Computed values

PBEsol predicts that hexagonal Cr₄AuGeC₂ (space group P6̄m2, No. 187) has a unit cell volume (Z = 1) of 89.14 Å³ and a volume per atom of 11.14 Å³.
optB88-vdW gives orthorhombic ordered Mg₀.₄Zn₀.₆O (space group Imm2, No. 44) a unit cell volume (20 atoms) of 244.8 Å³.
r2SCAN+rVV10 predicts that tetragonal Li₂Hg₃PbBi₄ (space group P4/mmm, No. 123) has a cell volume (10 atoms) of 261.1 Å³.
r2SCAN+rVV10 gives Ni6GeBi3S4 (space group Cm) a unit-cell volume (Z = 2) of 478.2 Å³.
r2SCAN gives ZnSiO3 (space group Ibam) a unit cell volume (40 atoms) of 556.7 Å³ and a volume per atom of 13.92 Å³.
PBEsol gives tetragonal CoAlGe (space group P4₂/mmc, No. 131) a cell volume V (6 atoms) of 86.13 Å³.
r2SCAN+rVV10 gives orthorhombic HfRu₂Se₆ (space group Pbca, No. 61) a conventional cell volume of 700.9 Å³ and a number of formula units Z of 4.
r2SCAN gives tetragonal Mg₆AgSn (space group P4/mmm, No. 123) a unit cell volume of 168.4 Å³ and a number of formula units Z of 1.
r2SCAN+D3 gives tetragonal NdTe₂ (space group P4/nmm, No. 129) a conventional cell volume of 183.3 Å³, a number of atoms in the cell of 6 and a volume per atom of 30.55 Å³.
r2SCAN gives tetragonal Sr₂TiNbO₆ (space group P4/mmm, No. 123) a cell volume (Z = 1) of 126.1 Å³.
PET-MAD-S 1.6+D3(BJ) (machine-learned potential) gives trigonal Zr₃TiS₄Se₄ (space group P3m1, No. 156) a cell volume V of 277.3 Å³ and a number of formula units Z of 1.
PET-MAD-S 1.6+D3(BJ) (machine-learned potential) gives alpha-Si₃N₄ a conventional cell volume of 289.7 Å³ and a number of formula units Z of 4.
PBEsol gives rhombohedral Ag₃PO₃ (space group R3c, No. 161) a volume of the unit cell (hexagonal axes, 42 atoms) of 554.6 Å³ and a volume per atom of 13.21 Å³.
PBEsol gives orthorhombic In₄AlGaAs₂Sb₄ (space group C222, No. 21) a unit-cell volume of 575.2 Å³ and a number of atoms in the cell of 24.
SevenNet-0 (machine-learned potential) predicts that monoclinic InGa₃O₆ (space group Cm, No. 8) has a unit cell volume of 237.9 Å³ and a number of formula units Z of 2.
r2SCAN+rVV10 gives fluorite-type SrCl2 (space group Fm-3m) a volume of the unit cell (12 atoms) of 335.6 Å³.
r2SCAN gives Tl2Ba2GeSe5 (space group P21) a cell volume V (20 atoms) of 700.8 Å³.
SevenNet-l3i5 (machine-learned potential) predicts that orthorhombic HfSiO₄ (space group Cmmm, No. 65) has a unit cell volume of 124.1 Å³ and a number of atoms in the cell of 12.
TM predicts that MgScCu2 (space group Fm-3m) has a volume of the conventional unit cell (Z = 4) of 250.8 Å³.
PET-OMAD-S (machine-learned potential) gives Ti2WP2 (space group P4/mbm) a unit cell volume of 137.0 Å³ and a number of atoms in the cell of 10.
r2SCAN+U predicts that triclinic V₄O₃F₉ (space group P1, No. 1) has a volume of the unit cell of 400.0 Å³ and a number of formula units Z of 2.
MACE-MPA-0+D3(BJ) (machine-learned potential) predicts that monoclinic AlGa₃GeO₈ (space group Cm, No. 8) has a unit-cell volume of 279.4 Å³ and a number of formula units Z of 2.
PBE predicts that tetragonal BaSrCaReS₆ (space group I4̄, No. 82) has a unit cell volume (Z = 2) of 491.5 Å³.
PET-MAD-S 1.6 (machine-learned potential) gives GaBNSb (space group Pmn21) a unit-cell volume (Z = 2) of 118.0 Å³ and a volume per atom of 14.76 Å³.